r2SCAN run on RuGa3 (P42/mnm) finished: density = 7.34 g/cm³, energy above competing phases = -69 meV/atom, cohesive energy = 4.10 eV/atom
r2SCAN run on ZrTaN₃ (R-3, no. 148) finished: density = 8.56 g/cm³, cohesive energy = 7.07 eV/atom
r2SCAN run on ZrGa₃ (P6₃/mmc, no. 194) finished: density = 7.32 g/cm³, energy above competing phases = 134 meV/atom, cohesive energy = 3.94 eV/atom, states at Fermi level = 0.44 per eV per atom
r2SCAN run on monoclinic SrBiO₃ finished: density = 7.39 g/cm³, energy above competing phases = -6 meV/atom, cohesive energy = 4.52 eV/atom
r²SCAN+rVV10 run on Cs2AgRhCl6 (P-3m1) finished: density = 4.15 g/cm³, energy above competing phases = 13 meV/atom, cohesive energy = 3.34 eV/atom
r2SCAN run on RhCd (Pm-3m, no. 221) finished: density = 10.97 g/cm³, energy above competing phases = 38 meV/atom, cohesive energy = 3.35 eV/atom, states at Fermi level = 0.60 per eV per atom
r²SCAN+D3 run on Te₁₁Cl₂ (C2, no. 5) finished: density = 5.57 g/cm³
r2SCAN run on Li3Mg2Hg (P3m1) finished: density = 3.98 g/cm³, energy above competing phases = 11 meV/atom, cohesive energy = 1.64 eV/atom, states at Fermi level = 0.34 per eV per atom